{"formula": "iridium vanadium oxide (IrVO4)", "sg": "Pc, #7", "xc": "DFT (r2SCAN)", "unit cell volume [Å³]": 122.0, "number of formula units Z": 2}
{"formula": "BiC2SbSc4", "sg": "P-6m2, #187", "xc": "DFT (r2SCAN)", "conventional cell volume (Z = 1) [Å³]": 147.2}